At the r²SCANh level, CuZn2GaSe4 (I-4, tetragonal) shows a net magnetic moment of 0.00 μB per formula unit.

At the HSEsol level, GdLi2Au3 (P4/mmm, tetragonal) (remark: another spin order may be lower) shows a magnetic moment of 7.42 μB per formula unit.

According to DFT-PBE, NbFe6Ge6 (P6/mmm) has a magnetic moment per formula unit of 0.00 μB.

According to DFT-r2SCAN, Na3Eu3AlP4 (P63mc, hexagonal) has a magnetic moment per formula unit of 21.00 μB.

According to DFT-HSE06, Zn2SnGeN4 (I-4, tetragonal) has a total spin moment of 0.00 μB/formula unit.

According to DFT-PBEsol, Pr2CuS4 (I4/mmm, tetragonal) (remark: another spin order may be lower) has a net magnetic moment of 3.78 μB per formula unit.

According to DFT-HSE06, antifluorite Na2Se (Fm-3m) has a total magnetic moment of 0.00 μB/formula unit.

According to r²SCAN+U, Li2AgCu3O6 (C2/m, monoclinic) has a total spin moment of 0.00 μB/formula unit.

At the WC level, ScPt2Ni (P4/mmm, tetragonal) shows a net moment of 0.28 μB/formula unit.

According to DFT-r2SCAN, ScV4Si3 (Amm2, orthorhombic) has a net magnetic moment of 0.13 μB/formula unit.

At the DFT-HSE06 level, CeZn2GaAl (Imm2, orthorhombic) (remark: another spin order may be lower) shows a total magnetic moment of 1.01 μB/formula unit.

According to DFT-PBEsol, Co2Te3O8 (C2/c, monoclinic) has a total magnetic moment per formula unit of 0.00 μB.

At the DFT-PBEsol level, C4H14Cl2CoN2O6 (P21/c, monoclinic) (remark: another spin order may be lower) shows a total magnetic moment per formula unit of 3.00 μ_B.

According to optPBE-vdW, Cs2KMoF6 (Fm-3m, cubic) has a total spin moment of 3.0 μB/formula unit.

According to DFT-r2SCAN, UPtGe (Imm2, orthorhombic) has a total magnetic moment of 0.00 μB per formula unit.

At the DFT-r2SCAN level, NaNi3H6 (C2/m, monoclinic) shows a M_tot of 0.00 μB per formula unit.

At the DFT-r2SCAN level, antiperovskite Mg3AsN (Pm-3m) shows a net moment per formula unit of 0.00 μB.

According to DFT-r2SCAN, AgPdF3 (I4/mcm, tetragonal) has a total spin moment of 0.00 μB/formula unit.

At the DFT-PBEsol level, NaLiFe4O6 (P-3m1, trigonal) (remark: another spin order may be lower) shows a net moment of 17.98 μB/formula unit.

According to r²SCAN+U, Rb3CaCu2F9 (C2) has a magnetic moment per formula unit of 0.00 μB.

At the r²SCAN+rVV10 level, Pb7Sb2F20 (Imm2, orthorhombic) shows a M_tot of 0.00 μB per formula unit.

At the r²SCAN+U level, SnW12Mo11O48 (Cmmm) shows a total magnetic moment per formula unit of 46.00 μB.

According to r²SCAN+U, Al3VO6 (R3, rhombohedral) has a total magnetic moment per formula unit of 0.00 μ_B.

According to DFT-r2SCAN, W5Os9Ga2B4 (Cmmm, orthorhombic) has a total magnetic moment per formula unit of 0.00 μ_B.